First-principles data

* Co3Si [P6_3/mmc]: GFN1-xTB (tight binding) lowest zone-center optical phonon frequency (negative if imaginary) 105.8 cm⁻¹
* La2PdCuGe2 [P-6m2], under 1.5 GPa pressure: HSE06 lowest zone-center optical phonon frequency (negative if imaginary) 28.25 cm⁻¹
* LaAuSO2 [P2_1]: r2SCAN lowest zone-center optical phonon frequency (negative if imaginary) 46.00 cm⁻¹
* MgYSn2 [P4/mmm]: vdW-DF lowest zone-center optical phonon frequency (negative if imaginary) 80.86 cm⁻¹
* LiPbN [P63mc]: PBEsol lowest zone-center optical phonon frequency (negative if imaginary) 11.29 cm⁻¹
* chalcopyrite AgGaSe2: HSE06 lowest zone-center optical phonon frequency (negative if imaginary) 30.86 cm⁻¹
* CoCuGa2 [I-4m2]: PBEsol lowest zone-center optical phonon frequency (negative if imaginary) 117.5 cm⁻¹
* K2LiAs [R3m]: PBEsol lowest zone-center optical phonon frequency (negative if imaginary) 101.6 cm⁻¹